In3ZnSr (I4mm)
functional: r2SCAN meta-GGA
incompressibility: 47 GPa

CuMn2Ba2As3 (P63/mmc)
functional: r2SCAN meta-GGA
density: 5.56 g cm⁻³
energy relative to the most stable decomposition products: 50 meV atom⁻¹
cohesive energy: 3.79 eV per atom

CaSbTe2 (P4/mmm), wavelength: 800, thickness: 10
functional: GGA-PBEsol
CIELAB chroma: 15
integrated solar absorptance A_sol of an optically flat surface: 30 %
visible light transmittance of a film 10 nm thick: 51 %
hyperbolic window width ΔE: 0.00 eV
ΔR between polarizations at 800 nm: 3 points

Hf2ZrB6 (R-3m)
functional: GGA-PBEsol
E_form: -1.1 eV per atom

GaAs, -4.5% biaxial (111) strain at constant perpendicular cell length
functional: r²SCAN+rVV10
CBM effective mass: 0.33 m₀
experiment: unstrained GaAs (zincblende, F-43m): electron mass 0.066 m_e (300 K)

CSi7 (P-4m2)
functional: PET-OMAD-S (machine-learned potential)
elastic stiffness constant C44: 70.48 GPa
polycrystalline Poisson's ratio ν (Hill average): 0.263
HV (empirical estimate): 8.927 GPa
longitudinal sound velocity vl (polycrystalline): 8.554 km/s
shear sound speed (polycrystalline): 4.851 km/s
θD from the mean sound velocity: 621.7 K

Hg2B5O9Cl·H2O (P1), gap: HSE06, wavelength: 532, thickness: 500
functional: PBEsol with independent particles and HSE06's gap, at long wavelengths
independent-particle refractive index in the long-wavelength limit: 1.86
long-wavelength birefringence in the independent-particle approximation: 0.113

vacancy-ordered double perovskite SnCs2Cl6, under 6 GPa pressure
functional: GLLB-SC
remark: doubtful
directionally averaged hole effective mass (harmonic mean): 1.206 m₀

BiBaLi (P63/mmc)
functional: GGA-PBE
density: 5.79 g cm⁻³
energy relative to the most stable decomposition products: -87 meV atom⁻¹
cohesive energy: 2.87 eV per atom

CsCl-type MgLi
functional: r2SCAN meta-GGA
electron-phonon mass enhancement parameter λ: 0.316
300 K electron mean free path: 16.61 nm

Bi2Hg2Ba (R-3m)
functional: r²SCAN+rVV10
density: 10.11 g cm⁻³
energy relative to the most stable decomposition products: 7 meV atom⁻¹
cohesive energy: 2.23 eV per atom
density of states at the Fermi level: 0.289 per eV per atom

MnBeF4 (I41/amd)
functional: r²SCAN+U
calculated minimum direct band gap: 5.93 eV

CaIn2Se4 (R-3m)
functional: r²SCAN+rVV10
E_form: -1.1 eV per atom

ordered Hf0.5Ti0.5Si2 (F222)
functional: GGA-PBE
mean atomic volume: 15 Å^3/atom

YLuO3 (11-20) surface (P3m1), 3.6 Å thick film
functional: HSE06@PBE
calculated energy band gap: 4.3 eV

BiAgS2 (R-3m)
functional: r²SCAN+rVV10
E_form: -0.3 eV per atom
experiment: BiAgS2 (phase not stated): formation enthalpy -118.6 kJ/mol (298 K, EMF)